Simulation summary

Calculations on HgMgS₃Zn in P3m1, No. 156 with PET-OMAD-S+D3(BJ) (machine-learned potential) yield a formation energy from the elements of -0.84 eV atom⁻¹. Calculations on melt-quenched amorphous Hf₀.₆₈Al₀.₁₇Si₀.₁₅OxNy (N/(N+O) = 0.5) with r2SCAN+rVV10 (remark: a learned potential made the glass) yield a material density of 8.10 g cm⁻³. Calculations on Ca₂O₃Sc in Immm, No. 71 with DFT (r2SCAN) yield an unscreened Drude plasma frequency ħω_p of 4.23 eV, a lowest unscreened intraband plasma energy over electric-field directions of 3.80 eV, a lowest plasmon frequency of 2.34 eV, an above-plasmon transparency window width of 3.11 eV, a plasmonic figure of merit −ε′/ε″ at 633 nm of 1.1 and a solar absorptivity of the opaque material of 42 %. Calculations on MgRu₅ in Pbcm, No. 57 (ISPIN = 1) with DFT (r2SCAN) yield an average volume per atom of 15.0 Å3/atom. With DFT (r2SCAN), we obtain for SrRu2GeN in Cmcm an ε″ (interband, 3 eV) of 14 and an ε″ (interband, 5 eV) of 5.1. Calculations on RhRuScZr in F4̄3m, No. 216 with PET-OMat-S (machine-learned potential) yield a minimum optical phonon frequency ω_min at the Γ point (imaginary modes negative) of 159.8 1/cm. Calculations on Ba₃Hf₂MnO₉ in P3̄m1, No. 164 (temperature: 300 K) with r2SCAN+U yield a phononic part of the thermal conductivity of 8.0 W/mK, a phonon thermal conductivity of the isotopically pure crystal of 8.1 W/mK, a phonon thermal conductivity for a grain size of 100 nm of 4.9 W/mK, a lattice thermal diffusivity (D_lat) of 3.2 mm²/s, an isochoric volumetric heat capacity of 2.50 MJ/(m³ K) and a heat-capacity-weighted mean anharmonic linewidth relative to frequency (%) of 1.4. Calculations on an aluminum nitride (112̄0) (P6₃mc)/tin niobate (100) (C2/c) heterostructure with r2SCAN+rVV10 with HSE06 band edges yield a VBO (film relative to the substrate) of -0.07 eV and a CBO (film relative to the substrate) of 3.09 eV. Calculations on the (213̄4) surface of O₁₂VY₆ in R3̄, No. 148 (top layer O12VY6, then O12VY6) with DFT (r2SCAN) yield a specific surface energy of 0.94 J/m^2. Calculations on a neutral vacant aluminum site (VAl) (next to 8 Ag and 4 Al) in Ag₆Al₅ in Cm, No. 8 (33-atom cell, Al-rich growth conditions) with DFT (r2SCAN) yield a formation energy of 0.54 eV. Calculations on Cu2Ag3Au3 in Immm with DFT (r2SCAN) (remark: metallic, and in good metals electrons carry most of the heat) yield a bulk/shear modulus ratio of 4.31, a vl of 3.57 km/s, a vt of 1.50 km/s, an average speed of sound of 1.70 km/s, a T_Debye of 201 K and an amorphous limit of the lattice thermal conductivity of 0.58 W/mK. Calculations on melt-quenched amorphous Hf₀.₅₄Zr₀.₄₆OxNy (N/(N+O) = 0.5) with r2SCAN+rVV10 (remark: a learned potential made the glass; this method failed its lab check; its conductivities tend to be low) yield a kAF (T = 300 K) of 0.873 W/mK and a thermal diffusivity at 300 K of 0.358 mm²/s. With DFT-PBEsol, we obtain for Nb5Hf in C2/m (-1.5% uniaxial strain along [100]) (remark: without LO-TO splitting) a top zone-centre optical mode of 199 1/cm. With r2SCAN with HSE06 band edges, we obtain for the hydrogen interstitial (Hᵢ) in CuInSe₄Zn₂ in I4̄2m, No. 121 (under the most favorable growth conditions for the defect) (remark: further charges may be stable) a midgap formation energy of 1.63 eV. With DFT (r2SCAN), we obtain for a neutral vacant cadmium site (VCd) in a sheet of Br₆CdMn₂ (36-atom supercell) a WF of 6.43 eV. With DFT (r2SCAN), we obtain for Ti2O in Pnnm an ε″ (interband, 3 eV) of 16 and an ε″ (interband, 5 eV) of 6.6. With DFT (r2SCAN), we obtain for Mg₃Y₄ in I4/mmm, No. 139 an Y 4d projected DOS at the Fermi level (states/eV per Y atom) of 0.76. With rVV10, we obtain for MgSnTe₂ in P3m1, No. 156 (remark: without LO-TO splitting) a top zone-centre optical mode of 262 1/cm. With r2SCAN+U, we obtain for NiO₄Pt in Cmmm, No. 65 (remark: without LO-TO splitting) a top zone-centre optical mode of 702 1/cm. With OFR2, we obtain for CrHfN₄Ti₂ in R3m, No. 160 (remark: doubtful: it includes the strain energy of another functional's geometry) a formation energy from the elements of -1.65 eV atom⁻¹. With DFT (r2SCAN), we obtain for the (001) surface of MoO₆U in P2₁/c, No. 14 a specific surface energy of 0.39 J/m^2. With r2SCAN+U, we obtain for LaMn3Cr4O12 in Im-3 a pressure dependence ∂νi/∂P of the highest-frequency vibration of 4.7 cm-1/GPa, a Gruneisen parameter of the highest phonon mode of 1.56, a min. Grüneisen γ (modes ≥ 50 cm-1) of -0.2 and a B of 218 GPa. With DFT-PBEsol, we obtain for Ag₂CoCu₃Sn₆ in P3m1, No. 156 a formation energy from the elements of -0.05 eV atom⁻¹. Calculations on Al₅Au₃ in Pmmm, No. 47 with MS-PBEl yield an average volume per atom of 16.2 Å3/atom. With DFT (r2SCAN), we obtain for Ta14W in P42/mnm an average Bader volume per Ta atom of 18.1 Å³ and an average Bader volume per W atom of 21.2 Å³. With r2SCAN+rVV10, we obtain for the (001) surface of MnS₂ in I4̄2d, No. 122 a specific surface energy of 0.15 J/m^2. Calculations on MnMoPt₂ in P4/mmm, No. 123 with DFT (r2SCAN) yield a Mo 4d projected DOS at the Fermi level (states/eV per Mo atom) of 0.54, a Mn 3d projected DOS at the Fermi level (states/eV per Mn atom) of 0.26 and a Pt 5d projected DOS at the Fermi level (states/eV per Pt atom) of 0.25. With DFT (r2SCAN), we obtain for AgCa₂Ge₂Si in Fmmm, No. 69 a shear modulus G of 41.5 GPa, a Young's modulus E of 102 GPa, a transverse contraction ratio of 0.23, a D_calc of 4.48 g cm⁻³, a hydrostatic bulk modulus of 56.9 GPa and a universal anisotropy of 0.88. With r2SCAN+U+rVV10, we obtain for Br₇Cs₂KMn₂ in I4/mmm, No. 139 a net magnetic moment μ of 0.00 μB/atom. With r2SCAN shifted to the HSE06 gap, we obtain for NaO₆P₂Tl in C2/c, No. 15 a RI (long-wavelength limit) of 1.70, an electronic contribution to the dielectric constant of 2.88, a 589 nm refractive index of 1.72, a long-wavelength Δn of 0.026, a double refraction for 589 nm light of 0.026 and a reciprocal dispersive power of 40. With DFT (r2SCAN), we obtain for tantalum dissolved at low concentration in LiSbYb in Pnma, No. 62 (remark: it replaces Yb; with a chemical potential of -1.77 eV for the replaced atom) a heat of solution ΔH_sol from the pure element of 2.47 eV. Calculations on BCa₂PPt₆ in Pmmn, No. 59 with DFT (r2SCAN) yield a computed band gap of 0.00 eV.